First-principles data

Task: estimate the LAK result for AuAs in I4/mmm, #139 (remark: doubtful: it includes the strain energy of another functional's geometry).
Answer: E_f 0.14 eV atom⁻¹

Task: estimate the DFT (PBEsol) result for Gd3ZrO in P-4m2.
Answer: E_f -1.15 eV atom⁻¹

Q: What does DFT (r2SCAN) give for ZnC4H4S4 in C2?
A: The lowest zone-centre optic mode frequency (negative when imaginary) is 63.96 cm^-1, the one-third of the trace of the high-frequency dielectric tensor is 3.527 and the directionally averaged long-wavelength refractive index is 1.878.

Q: What does MACE-MPA-0 (machine-learned potential) give for Al2Ti3Hf3 in Pmm2, #25 (1/1 SL)?
A: The average volume per atom is 18.6 Å³/atom.

Task: estimate the DFT (r2SCAN) result for Hf2Ca3O7 in Cmc21, #36.
Answer: shear elastic modulus 79 GPa and E 201 GPa

Q: What does r2SCAN+U give for SrFe3O13P3 in P21/m, #11 (at 600 kelvin)?
A: The ω at 50% κph accumulation (100 nm grains) is 66 cm^-1 and the ω at 90% κph accumulation (100 nm grains) is 321 cm^-1.

Q: What does DFT (r2SCAN) give for SrSiF6 in R-3, #148?
A: The bulk elastic modulus is 14 GPa.

Task: estimate the r2SCAN with HSE06 band edges result for Fe_{i} in β-Ga2O3 (Δμ at the growth limit of lowest defect ΔHf) (remark: further charges may be stable).
Answer: energy of formation for net charge +4 with the electron chemical potential at the VBM -5.46 eV, energy of formation for net charge +3 with the electron chemical potential at the VBM -4.76 eV, energy of formation for net charge +2 with the electron chemical potential at the VBM -2.72 eV and energy of formation for net charge +1 with the electron chemical potential at the VBM 0.38 eV

Task: estimate the r2SCAN + SOC result for valence-band holes in KSb2PO12S2 in P-1, #2 (remark: The holes are so heavy that they may hop rather than move in bands, which the calculation assumes).
Answer: max. power factor/τ (T = 300 K) 8.3 ×10¹⁰ W/(m K² s), max. power factor/τ (T = 600 K) 9.1 ×10¹⁰ W/(m K² s) and max. power factor/τ (T = 900 K) 9.8 ×10¹⁰ W/(m K² s)

Q: What does hybrid DFT (HSE06) give for K3B5O10H2 in Fdd2, #43?
A: The calculated Eg is 6.69 eV.

Q: What does hybrid DFT (HSE06) give for FeZnCa2Si4O12 in C2, #5?
A: The high-frequency dielectric constant is 2.97, the refractive index (RI) is 1.72, the birefringence is 0.032, the normal-incidence reflectance below the band gap is 0.071 and the αe is 21.2 Å³ per formula unit.

Task: estimate the hybrid DFT (HSE06) result for NpK2O4 in I4/mmm, #139.
Answer: calculated minimum direct band gap 3.60 eV and calculated band gap with SOC 3.07 eV

Task: estimate the DFT (r2SCAN) result for BaUO6PF in P21/c, #14.
Answer: me*[010] 40 m₀

Q: What does r2SCAN+rVV10 and r2SCAN give for Cd4Te3Se in Pmm2, #25?
A: The largest thickness-shear coupling k² is 0.8 %, the highest e31,f under substrate clamping is 0.13 C/m2 and the maximum thin-film energy harvesting figure of merit is 0.2 GPa.

Task: estimate the r2SCAN+rVV10 result for C26H34I2N6Ni in P-1, #2.
Answer: hole effective mass along a 14 m₀

Task: estimate the hybrid DFT (HSE06) result for ReC4O4Cl in P21/c, #14.
Answer: calculated Eg 3.77 eV